Task: estimate the r²SCAN+D3(BJ) result for triclinic C14H10Al2Cl4O4 (P-1, #2).
Answer: unit cell volume (34 atoms) 443.6 Å³